{"compound": "Sc2NiAs", "space_group": "Amm2", "method": "r²SCAN, harmonic", "ratio of upper to lower edge energy of the lowest-energy phonon gap with the r2SCAN meta-GGA (taken as 1 if gapless)": 1, "maximum phonon frequency (r2SCAN) [cm^-1]": 295, "lowest zone-centre optical mode frequency calculated with r2SCAN (negative if imaginary) [cm^-1]": 131, "centroid of the Ni-projected phonon DOS calculated with r2SCAN [cm^-1]": 144, "one-dimensional root-mean-square displacement of nickel at 298 K from r2SCAN [Å]": 0.096, "one-dimensional root-mean-square displacement of nickel at 0 K from r2SCAN [Å]": 0.0476}
{"compound": "Ca₃CoScO₆", "space_group": "#167", "method": "r²SCAN, harmonic", "ratio of upper to lower edge energy of the lowest-energy phonon gap with the r2SCAN meta-GGA (taken as 1 if gapless)": 1, "maximum phonon frequency (r2SCAN) [cm^-1]": 670, "lowest zone-centre optical mode frequency calculated with r2SCAN (negative if imaginary) [cm^-1]": 165, "centroid of the Ca-projected phonon DOS calculated with r2SCAN [cm^-1]": 226, "one-dimensional root-mean-square displacement of calcium at 298 K from r2SCAN [Å]": 0.072, "one-dimensional root-mean-square displacement of calcium at 0 K from r2SCAN [Å]": 0.0452}
{"compound": "Pb2TmSbO6", "space_group": "C2/c", "method": "r²SCAN, harmonic", "ratio of upper to lower edge energy of the lowest-energy phonon gap with the r2SCAN meta-GGA (taken as 1 if gapless)": 1.06, "maximum phonon frequency (r2SCAN) [cm^-1]": 746, "lowest zone-centre optical mode frequency calculated with r2SCAN (negative if imaginary) [cm^-1]": 46, "centroid of the Sb-projected phonon DOS calculated with r2SCAN [cm^-1]": 241, "one-dimensional root-mean-square displacement of antimony at 298 K from r2SCAN [Å]": 0.056, "one-dimensional root-mean-square displacement of antimony at 0 K from r2SCAN [Å]": 0.0281}